First-principles data

SnNbO4 (space group Cm), Zr on Nb's site by r2SCAN, against HSE06's band edges => donor depth below Ec 0.81 eV, acceptor ionization energy 1.09 eV, energy separation between the deepest defect level and the nearest band edge 0.81 eV
MgHg2Cd2Se5 (space group I-4m2), lithium interstitial by a hydrogen-like model (on r2SCAN+rVV10's band mass) (remark: a hydrogen-like estimate) => donor depth below Ec 0.01 eV, energy separation between the deepest defect level and the nearest band edge 0.01 eV